Formula & Symmetry & Functional & zz component of the Ba electric-field-gradient tensor in its principal axis system [×10²¹ V/m²] & Barium electric field gradient (EFG) asymmetry parameter & Size of the Ba NMR quadrupolar coupling CQ [MHz] & Highest NQR transition frequency for Ba [MHz] & zz component of the Al electric-field-gradient tensor in its principal axis system [×10²¹ V/m²] & Aluminum electric field gradient (EFG) asymmetry parameter \\
\hline
Ba4AlSb4 & P4_2/nmc & r2SCAN+rVV10 & -3.59 & 0.75 & 20.5 & 11.2 & 0.29 & 0.00 \\